Q: What does r2SCAN give for MgSn4 (P21/c)?
A: The conventional cell volume (Z = 2) is 285.5 Å³.

Task: estimate the r2SCAN+rVV10 result for I6 K1 Sb1 Tl2 (#146).
Answer: conventional cell volume (hexagonal axes) 1342 Å³ and number of atoms in the cell 30

Task: estimate the PBE result for Mo3 N4 Ti1 (#187).
Answer: conventional cell volume 80.13 Å³ and number of formula units Z 1

Task: estimate the r2SCAN result for P1 Ru1 Ti1 (#189).
Answer: conventional cell volume 122.9 Å³ and number of formula units Z 3

Task: estimate the r2SCAN result for Ca2 Cu1 Ga3 Zn4 (#115).
Answer: conventional cell volume 183.8 Å³ and number of atoms in the cell 10

Task: estimate the r2SCAN result for Co3 Fe3 Ti2 (#187).
Answer: conventional cell volume 98.16 Å³, number of formula units Z 1 and volume per atom 12.27 Å³

Q: What does r2SCAN give for Zr2GeO2S (P4/nmm)?
A: The conventional cell volume (Z = 2) is 177.0 Å³.

Task: estimate the r2SCAN+rVV10 result for Ga1 H3 K1 (#2).
Answer: conventional cell volume (Z = 2) 178.4 Å³ and volume per atom 17.84 Å³

Q: What does GFN1-xTB (tight binding) give for Ge3 Si3 Sn2 (#8)?
A: The conventional cell volume is 401.6 Å³, the number of formula units Z is 2 and the volume per atom is 25.10 Å³.

Q: What does r2SCAN+U+rVV10 give for Cu3NiBr8 (C2/m)?
A: The conventional cell volume is 583.4 Å³ and the number of atoms in the cell is 24.

Q: What does r2SCAN give for Au2 Ba7 Mg2 (#65)?
A: The conventional cell volume is 1035 Å³ and the number of formula units Z is 2.

Task: estimate the r2SCAN+rVV10 result for S1 Ta2 (#123).
Answer: conventional cell volume 203.8 Å³ and number of formula units Z 4

Task: estimate the PBEsol result for BeZn3S4 (P3m1).
Answer: conventional cell volume (8 atoms) 143.9 Å³ and volume per atom 17.99 Å³

Task: estimate the OFR2 result for Ag2 O2 Pb1 (#15).
Answer: conventional cell volume (20 atoms) 343.6 Å³

Task: estimate the r2SCAN result for Sc5PdPt4 (P4/mmm).
Answer: conventional cell volume (Z = 1) 177.5 Å³

Q: What does HSEsol give for Bi1 Br2 Cu1 Te1 (#62)?
A: The conventional cell volume is 544.2 Å³ and the number of formula units Z is 4.